According to r2SCAN, cubic Sr2NiWO6 (Fm-3m) has a unit cell volume of 492.0 Å³ and a number of atoms in the cell of 40. According to r²SCAN+rVV10, HgAu2Se2 (C2/m) has a unit cell volume of 258.7 Å³, a number of formula units Z of 2 and a volume per atom of 25.87 Å³. According to r2SCAN, CoNi3As4 (Pmma) has a unit cell volume of 222.9 Å³ and a number of formula units Z of 2. According to GFN1-xTB (tight binding), AlGaAs2 (Ima2) has a unit cell volume of 729.8 Å³ and a number of formula units Z of 8. According to optB86b-vdW, TlAgS (Cmme) has a unit cell volume of 294.6 Å³ and a number of atoms in the cell of 12. According to PBEsol, SrMnPdAs2 (I-4m2) has a unit cell volume of 195.1 Å³ and a number of formula units Z of 2. At the r²SCAN+rVV10 level, ScB2N3 (P-6m2) shows a unit cell volume (Z = 2) of 119.4 Å³ and a volume per atom of 9.950 Å³. According to r²SCAN+U+rVV10, CoRuBr6 (C2) has a unit cell volume (16 atoms) of 426.9 Å³ and a volume per atom of 26.68 Å³.